DFT results

La10Al4Ge11 (C2/m) by r²SCAN → density of states at the Fermi level 0.43 per eV per atom
CaCrFeP2 (I-4m2) by r²SCAN → density of states at the Fermi level 0.21 per eV per atom
Mg3Ag2Al (Fd-3m) by r²SCAN → density of states at the Fermi level 0.28 per eV per atom
Fe3RhAs8 (P2/m) by r²SCAN → density of states at the Fermi level 0.21 per eV per atom
Ba4Mg3Ag (P4/mmm) by r²SCAN → density of states at the Fermi level 0.96 per eV per atom
Ca4Zn3Ga (R-3m) by r²SCAN → density of states at the Fermi level 0.65 per eV per atom
La2Pd3CuAs4 (P-4m2) by r²SCAN → density of states at the Fermi level 0.31 per eV per atom
TiGa3 (I4/mmm) by r²SCAN → density of states at the Fermi level 0.27 per eV per atom
Fr2In3 (I4/mmm) by r²SCAN → density of states at the Fermi level 0.064 per eV per atom
Ca3Zn4 (Cmcm) by r²SCAN → density of states at the Fermi level 0.57 per eV per atom
Ag6UF12 (R-3) by r²SCAN → density of states at the Fermi level 0.36 per eV per atom
Sr5Mg4In (P4/mmm) by r²SCAN → density of states at the Fermi level 0.82 per eV per atom